formula  symmetry  case  functional  formation energy (charge +1, Fermi level at VBM) [eV]  formation energy (charge -1, Fermi level at VBM) [eV]
AgZn2InS4  I-42m  F on the S site, growth conditions most conducive to defect formation  r2SCAN with HSE06 band edges  0.07  3.28